DFT (PBEsol) predicts that SrCa$_2$SnS$_4$ (space group #10) has a calculated bandgap of 1.62 eV. r2SCANh gives NaZnAlN$_2$ (space group #84) a calculated bandgap of 3.18 eV. In the lab, Ga2O3 (R-3c) shows a band gap of 5.1 eV (α, corundum). PBE+D3 gives alpha-Ga2O3 (space group R-3c) a calculated bandgap of 2.67 eV. HSE06 hybrid DFT predicts that ZnMoTeO$_6$ (space group #18) has a calculated bandgap of 4.16 eV.